Computed values

Q: What does LDA give for monoclinic Ge3N8Si3 (C2)?
A: The volume of the conventional unit cell is 286.2 Å³ and the number of formula units Z is 2.

Task: estimate the PW91 result for anduoite (As2Ru).
Answer: volume of the conventional unit cell (Z = 2) 103.6 Å³

Q: What does HSE06 give for orthorhombic KLiO (Cmce)?
A: The volume of the conventional unit cell (24 atoms) is 353.5 Å³ and the volume per atom is 14.73 Å³.

Task: estimate the r2SCAN+SOC result for hexagonal Au5Ta (P-62m).
Answer: volume of the conventional unit cell 103.1 Å³ and number of atoms in the cell 6

Q: What does r2SCAN give for monoclinic CdO3Se (P21/c)?
A: The volume of the conventional unit cell (40 atoms) is 631.6 Å³.

Task: estimate the rVV10 result for C22H12S2 (P21).
Answer: volume of the conventional unit cell 737.7 Å³, number of atoms in the cell 72 and volume per atom 10.25 Å³

Task: estimate the r2SCAN+rVV10 result for rhombohedral Ag3As2Cs9I6 (R-3m).
Answer: volume of the conventional unit cell (hexagonal axes, 60 atoms) 2512 Å³

Task: estimate the PET-MAD-S 1.6 (machine-learned potential) result for Zr4Al2CN (P-3m1).
Answer: volume of the conventional unit cell 135.1 Å³ and number of formula units Z 1

Q: What does r2SCAN+rVV10 give for monoclinic AsKSSe (Cc)?
A: The volume of the conventional unit cell (Z = 4) is 465.9 Å³ and the volume per atom is 29.12 Å³.

Task: estimate the r2SCAN result for H4MnNBr3 (P63) (remark: not the ground state).
Answer: volume of the conventional unit cell (Z = 2) 324.1 Å³ and volume per atom 18.01 Å³

Q: What does PBEsol give for orthorhombic CPb2Sn (Ama2)?
A: The volume of the conventional unit cell is 401.9 Å³ and the number of atoms in the cell is 16.

Q: What does r2SCAN give for Ca2Co2Rh3B4 (Fmmm)?
A: The volume of the conventional unit cell is 554.8 Å³ and the number of atoms in the cell is 44.

Task: estimate the r2SCAN result for hexagonal GeSn2Sr6 (P-62m).
Answer: volume of the conventional unit cell 332.2 Å³ and number of atoms in the cell 9

Task: estimate the PET-MAD-S 1.6+D3(BJ) (machine-learned potential) result for trigonal As3Ga2In (P3m1).
Answer: volume of the conventional unit cell (Z = 2) 291.7 Å³ and volume per atom 24.31 Å³

Q: What does r2SCAN give for orthorhombic In2Rh2Sn (Immm)?
A: The volume of the conventional unit cell is 383.6 Å³ and the number of atoms in the cell is 20.

Q: What does PBEsol give for orthorhombic O8SiSnTi2 (Imm2)?
A: The volume of the conventional unit cell is 244.4 Å³ and the number of atoms in the cell is 24.

Task: estimate the HSE03 result for Ca2CeIr (Cmcm).
Answer: volume of the conventional unit cell 506.7 Å³ and number of formula units Z 4

Task: estimate the r2SCAN+rVV10 result for tetragonal BiLiO2 (P4/nmm).
Answer: volume of the conventional unit cell 109.8 Å³ and number of atoms in the cell 8

Task: estimate the r2SCAN+U result for triclinic LiO24Sr7Ta4V4 (P1).
Answer: volume of the conventional unit cell (40 atoms) 491.6 Å³

Task: estimate the r2SCAN+rVV10 result for AgMgBr4 (P-1).
Answer: volume of the conventional unit cell (6 atoms) 163.0 Å³ and volume per atom 27.17 Å³

Q: What does r2SCAN+D3(BJ) give for chalcopyrite As2CdSn?
A: The volume of the conventional unit cell is 446.8 Å³, the number of atoms in the cell is 16 and the volume per atom is 27.93 Å³.

Q: What does r2SCAN give for Li2Ca13Ge18N32 (C2)?
A: The volume of the conventional unit cell is 1700 Å³ and the number of formula units Z is 2.

Q: What does MS2 give for B1 FRb?
A: The volume of the conventional unit cell is 178.2 Å³ and the number of formula units Z is 4.

Q: What does HSE06 give for orthorhombic CrNdO3 (Pnma)?
A: The volume of the conventional unit cell is 229.2 Å³ and the number of formula units Z is 4.